{"compound": "Al5 Cu5 Eu2", "space_group": "Pmmm, No. 47", "method": "r²SCAN", "plasma frequency [eV]": 3.56, "√⟨v_F²⟩ [×10⁵ m/s]": 3.85, "λ × ρ0 [×10⁻¹⁶ Ω m²]": 16.6, "ħω_p,min [eV]": 3.42, "maximum Drude plasma frequency [eV]": 3.75, "ρλ product along the best axis [×10⁻¹⁶ Ω m²]": 14.7}
{"compound": "B2 thallium bromide", "expt.": "formation enthalpy -41.5 kcal/mol (298 K)", "method": "PBE0", "E_form [eV/atom]": -0.92}
{"compound": "Co1 Mo2 Ti3(110) surface", "space_group": "P4/mmm, No. 123", "system": "8.7 Å film", "method": "PBEsol+DMFT", "calculated band gap [eV]": 0.00}
{"compound": "K4 Pu3 S8 Th1", "space_group": "R-3m, No. 166", "method": "r2SCAN+rVV10", "ρλ product along the least favorable axis [×10⁻¹⁶ Ω m²]": 649, "spin polarization of the current [%]": 100}
{"compound": "CsTlHfF6", "space_group": "P312", "method": "HSE06+BSE", "Eb^exc of the direct-exciton ground state [eV]": 1.798, "spectral position of the lowest-energy bright exciton [eV]": 4.629, "refractive index at 589 nm including excitonic effects": 1.649}
{"compound": "CaYIr2Ga", "space_group": "Imm2", "method": "r²SCAN", "volume [Å^3/atom]": 20.2}
{"compound": "Sc2Br4ICl", "space_group": "Cm", "method": "rVV10", "remark": "without LO-TO splitting", "highest Γ-point phonon frequency [cm^-1]": 295}
{"compound": "Bi1 Cu1 O3", "space_group": "P2₁/c, No. 14", "method": "MACE-MPA-0 (machine-learned potential)", "volume [Å^3/atom]": 14.7}
{"compound": "Ca4 Ga6 O12 S1", "space_group": "I-43m, No. 217", "method": "SevenNet-l3i5+D3(BJ) (machine-learned potential)", "isotropic shear modulus μ (Hill approximation) [GPa]": 22.11, "E_VRH [GPa]": 61.06, "c11 [GPa]": 106.5, "c12 [GPa]": 74.94, "c44 [GPa]": 27.73, "Voigt-Reuss-Hill Poisson ratio ν_VRH": 0.381}
{"compound": "In1 N4 Sc2 Y1", "space_group": "R3m, No. 160", "method": "r²SCAN", "lowest optical-branch frequency at the BZ center (negative for an imaginary mode) [cm^-1]": 101.4, "mean phonon thermal conductivity κph at a temperature of 300 K [W m⁻¹ K⁻¹]": 9.224, "κL perpendicular to c at room temperature [W m⁻¹ K⁻¹]": 10.94, "isotopically pure lattice thermal conductivity κ_pure at room temperature, averaged over x, y and z [W m⁻¹ K⁻¹]": 9.229}
{"compound": "Fe1 Hf2 Ni1", "space_group": "P4/mmm, No. 123", "method": "r²SCAN", "volume-normalised absorption cross-section of a small spherical particle in water over 400–700 nm [μm²/μm³]": 15, "volume-normalised absorption cross-section of a small spherical particle in water over 700–1350 nm [μm²/μm³]": 7.3}
{"compound": "Al5 Ba1 Cu1 Pd1", "space_group": "Imm2, No. 44", "method": "r²SCAN", "bulk elastic modulus [GPa]": 76}
{"compound": "Ba1 Ga1 Ge1 N1 Sr1", "space_group": "P2₁/m, No. 11", "system": "at 600 K", "method": "r2SCAN+rVV10", "cutoff frequency for 50% of the phonon heat transport in 100 nm grains [cm^-1]": 52, "cutoff frequency for 90% of the phonon heat transport in 100 nm grains [cm^-1]": 108}
{"compound": "hafnium titanate", "space_group": "P-1, No. 2", "system": "hydrogen interstitial defect", "method": "HSE06", "remark": "further charges may be stable", "ZPL (h⁺ capture at q = 0) [eV]": 3.85, "lattice relaxation energy for hole capture by the 0 charge state [eV]": 0.95, "mean energy of the phonons coupled to hole capture by a centre of charge 0 [meV]": 84, "lower limit of the Huang-Rhys parameter for hole capture at q = 0": 11.3, "classical activation energy for non-radiative capture of a hole by the defect with charge 0 [eV]": 2.21, "PL peak position for radiative hole capture by the 0 charge state [eV]": 2.90}
{"compound": "RbNdS₂ (10-14) [R-3m] on As₂Se₃ (010) [P2₁/c]", "method": "r2SCAN+rVV10 with HSE06 band edges", "remark": "4f levels left out", "valence-band edge of RbNdS₂ above that of As₂Se₃ [eV]": 0.17, "conduction-band edge of RbNdS₂ above that of As₂Se₃ [eV]": 1.28}
{"compound": "Sc5Ni4Ir", "space_group": "P4/mmm", "method": "r²SCAN", "interband contribution to ε2 at 3 eV": 11, "interband contribution to ε2 at 5 eV": 12}
{"compound": "Ba1 Sr2 Zn1", "system": "slab cut parallel to the (110) plane, about 8 Å thick (on the ordered crystal's own axes)", "method": "PBEsol", "WF [eV]": 2.55}
{"compound": "tristrontium tungstate", "space_group": "P2₁/c, No. 14", "system": "fluorine substitutional on oxygen, site 4e at 0.27 0.74 0.44", "method": "r2SCAN with HSE06 band edges", "remark": "further charges may be stable", "trap level Et − Ev (+/0) [eV]": 3.74, "trap depth Ec − Et (+/0) [eV]": 0.79}
{"compound": "Hf7Co2Sn2", "space_group": "Imm2", "method": "r²SCAN", "plasma frequency [eV]": 3.49, "√⟨v_F²⟩ [×10⁵ m/s]": 3.46, "λ × ρ0 [×10⁻¹⁶ Ω m²]": 14.6, "ħω_p,min [eV]": 1.38, "maximum Drude plasma frequency [eV]": 5.56, "ρλ product along the best axis [×10⁻¹⁶ Ω m²]": 6.02}
{"compound": "rhombohedral silver fulminate (AgCNO)", "method": "r2SCAN shifted to the HSE06 gap", "refractive index for 589 nm light polarised normal to the c axis": 1.82, "RI at 589 nm (along c)": 2.36}
{"compound": "La2 Pd2 Pt6 Sb1", "space_group": "Amm2, No. 38", "method": "r²SCAN", "density of states at the Fermi energy including spin-orbit interaction [per eV per atom]": 0.46}
{"compound": "Ge1 H1 K1", "space_group": "P2₁/m, No. 11", "system": "at 300 K", "method": "r2SCAN+rVV10", "lattice thermal conductivity along the a axis [W m⁻¹ K⁻¹]": 2.3, "lattice thermal conductivity along the b axis [W m⁻¹ K⁻¹]": 4.4, "lattice part of the thermal conductivity along c [W m⁻¹ K⁻¹]": 2.1}
{"compound": "Pd2 Rh1 S4", "space_group": "Imma, No. 74", "method": "r²SCAN", "interband contribution to ε2 at 3 eV": 12, "interband contribution to ε2 at 5 eV": 3.2}
{"compound": "film of TiAl (101) on SnO₂ (100) (rutile type)", "method": "r2SCAN+rVV10", "remark": "the interface didn't stay intact", "equilibrium interface separation deq [Å]": 1.07}
{"compound": "Co1 Ga3 Ti4", "space_group": "P4/mmm, No. 123", "method": "r²SCAN", "c33 [GPa]": 207.7, "c44 [GPa]": 58.82, "Voigt-Reuss-Hill Poisson ratio ν_VRH": 0.307, "longitudinal sound speed in the polycrystalline material [km s⁻¹]": 5.836, "speed of sound (shear waves, polycrystal) [km s⁻¹]": 3.082, "elastic Debye temperature θD [K]": 418.0}
{"compound": "Bi1 La1 Pt4", "space_group": "F-43m, No. 216", "method": "r²SCAN", "spectral reflectance R(λ) at 450 nm [%]": 53, "spectral reflectance R(λ) at 550 nm [%]": 53, "spectral reflectance R(λ) at 633 nm [%]": 50, "spectral reflectance R(λ) at 650 nm [%]": 49}
{"compound": "Co1 F5 Zn1", "space_group": "C2/c, No. 15", "method": "r2SCAN+U", "remark": "elastically unstable", "elastic constant C11 [GPa]": 168, "elastic constant C12 [GPa]": 30.1, "elastic constant C13 [GPa]": 62.7, "elastic constant C22 [GPa]": 162, "elastic constant C23 [GPa]": 62.7, "elastic constant C33 [GPa]": 140}
{"compound": "Cl11 K1 Ta2", "space_group": "P-1, No. 2", "method": "r2SCAN+rVV10", "formation energy relative to the convex hull [meV atom⁻¹]": 2, "E_coh [eV/atom]": 4.06, "ρ_calc [g/cm^3]": 3.53, "SOC-corrected formation energy [eV/atom]": -1.770}
{"compound": "C-type lutetium pyrosilicate(20-1) surface", "method": "r2SCAN+rVV10", "surface energy σ [J/m^2]": 1.47}
{"compound": "Ba2 Ga1 Sn2", "space_group": "C2/m, No. 12", "method": "r²SCAN", "mean net atomic charge of Ba from Bader analysis [e]": 1.17, "mean net atomic charge of Ga from Bader analysis [e]": -0.40, "mean net atomic charge of Sn from Bader analysis [e]": -0.97}
{"compound": "B2 Ru1 Tm1", "space_group": "Pnma, No. 62", "method": "r²SCAN", "number of 5d electrons per thulium atom in filled states": 2.1, "barycentre of the filled part of the Tm 5d band referenced to the Fermi energy [eV]": -2.96, "number of 4d electrons per ruthenium atom in filled states": 7.1, "barycentre of the filled part of the Ru 4d band referenced to the Fermi energy [eV]": -2.90, "number of 2p electrons per boron atom in filled states": 2.5, "barycentre of the filled part of the B 2p band referenced to the Fermi energy [eV]": -4.04}
{"compound": "Ba2 Mn1 S3", "space_group": "Cmcm, No. 63", "method": "r2SCAN + spin-orbit coupling", "MCA constant [MJ/m³]": 0.035, "magnetocrystalline anisotropy (MCA) [meV per magnetic atom]": 0.038}